hexagonal YSi2
functional: PET-OMat-S (machine-learned potential)
cell volume: 57.41 Å³
number of formula units Z: 1